Simulation summary

Compound; Symmetry; System; Method; HSE06+D4 adsorption energy of sulfur [eV]
tricopper arsenide; Pm-3m; (111) slab, slab: large; the study of adsorption in HSE06+D4 (starting from r2SCAN's structures); -0.982